Computed values

Ba2LaMoO6 (space group Fm-3m)
functional: PBE
volume of the conventional unit cell (Z = 4): 652.4 Å³

ThNi2Ge2 (space group I4/mmm)
functional: SevenNet-l3i5 (machine-learned potential)
cell volume: 170.2 Å³
number of atoms in the cell: 10
volume per atom: 17.02 Å³